DFT results

The (131) surface of La2Pd4Ga3 (space group Cmce) was studied in r²SCAN, where its work function equals 3.73 eV.

The (10-11) surface of TiO (space group P-62m) (ending in O over Ti) was studied in r²SCAN, where its work function equals 3.46 eV. In experiments on TiO (phase not stated), the work function is 4.7 eV (photoemission spectroscopy).

monoclinic O4 Ru1 Y1(0 0 1) (space group P2_1/c) (film thickness 10.8 Å) was studied in GGA-PBEsol, where its work function equals 4.56 eV.

Within r²SCAN, monoclinic B2 C3 Th3(0 1 1) (space group P2/m) is found to have a work function of 2.84 eV.

orthorhombic Au2 In1 Sn1(0 1 0) (space group Pmmn) (terminated by half a plane of InSn over 2 Au) was studied in r²SCAN, where its work function equals 4.39 eV.

cubic Fe3 Pt1(1 0 0) (space group Fm-3m) (terminated by 2 Fe over FePt) was studied in r²SCAN, where its work function equals 3.54 eV.

monoclinic Ge4 Ni3(0 0 1) (space group C2/m) (terminated by NiGe over Ge) was studied in r²SCAN, where its work function equals 4.53 eV.

Within r²SCAN, antiperovskite Y3AlC(1 1 0) is found to have a work function of 2.30 eV.

orthorhombic B2 Mo1 Ni1(1 0 2) (space group Pnma) (ISPIN = 1) was studied in r²SCAN, where its work function equals 4.14 eV.

hexagonal Ga1 Nb2 Ni3(10-12) (space group P6_3/mmc) was studied in r²SCAN, where its work function equals 4.01 eV.

Within r²SCAN, orthorhombic B3 Co3 Mn2 Mo1(2 0 1) (space group Pmma) is found to have a work function of 4.34 eV.

Within r²SCAN, cubic Ag16 Ca6 N1(1 0 0) (space group Im-3m) (terminated by half a plane of Ag over Ca2Ag4) is found to have a work function of 3.50 eV.

Within r²SCAN, hexagonal Cu1 La1 Pd1(10-10) (space group P-6m2) (terminated by Cu over La) is found to have a work function of 4.08 eV.

gamma''-NbNi3(1 0 1) (terminated by Ni over Nb) was studied in r²SCAN, where its work function equals 4.68 eV.

Within r²SCAN, trigonal Ge2 N10 Sc4 Zr3(0001) (space group P-3m1) is found to have a work function of 5.00 eV.

orthorhombic Ge2 La1 Pt1(0 0 1) (space group Cmcm) (film thickness 6.6 Å) was studied in r2SCAN+SOC, where its work function equals 3.83 eV.

Within GGA-PBEsol, the (10-10) surface of CoPtF6 (space group R-3) (4.3 Å film) is found to have a work function of 7.58 eV.

Within GGA-PBEsol, tetragonal Ba1 In6 Ir4(1 0 0) (space group I-42m) (film thickness 10.5 Å) is found to have a work function of 4.12 eV.

Within GGA-PBEsol, a sheet of VCl3 (space group P-31m) (1 layer) is found to have a work function of 5.70 eV.

Within r²SCAN, cubic Ag1 Cu4 Zr1(1 0 0) (space group F-43m) (terminated by Ag over 2 Cu) is found to have a work function of 4.37 eV.

Within r²SCAN, the (321) surface of bcc Fe (space group Im-3m) is found to have a work function of 4.27 eV. Experiment gives Fe (α, Im-3m) a work function of 4.48 eV (Richardson work function, not temperature-corrected, thermionic emission).

Within r²SCAN, the (110) surface of Ta6Co16Si7 (space group Fm-3m) (ending in Ta2Co8Si3 over 2 Co) is found to have a work function of 4.57 eV.

orthorhombic Al1 C1 Ti3(0 2 1) (space group Cmcm) (terminated by Al over half a plane of Ti and C) was studied in r²SCAN, where its work function equals 4.17 eV.

Within r²SCAN, tetragonal Cu2 Ga1 O4(1 1 2) (space group I4_1/amd) is found to have a work function of 5.88 eV.

The (001) surface of MoPd2 (space group Immm) was studied in r2SCAN+rVV10, where its work function equals 5.16 eV.

Within GGA-PBEsol, monoclinic Pd8 Sb1 Te2(1 0 0) (space group C2/m) (film thickness 14.2 Å) is found to have a work function of 4.54 eV.

Within r²SCAN, the (310) surface of Ti4MoN4 (space group I4/m) is found to have a work function of 3.03 eV.

Within r²SCAN, tetragonal Ba1 Co2 Ge2(0 0 1) (space group I4/mmm) (terminated by half a plane of Ba over Ge) is found to have a work function of 1.32 eV.

The (112) surface of Pd5CuIn2 (space group P4/mmm) was studied in r²SCAN, where its work function equals 4.64 eV.

Within r²SCAN, orthorhombic Ca3 N3 Os1(0 0 1) (space group Cmcm) is found to have a work function of 2.78 eV.

Within GGA-PBEsol, cubic Al1 Ni1 Pd1 Ti1(1 1 0) (space group F-43m) (film thickness 8.5 Å) is found to have a work function of 4.30 eV.

Within r²SCAN, monoclinic ordered HgGeAs0.5P1.5(1 0 0) (space group C2) (terminated by HgGe over 2 P) is found to have a work function of 4.30 eV.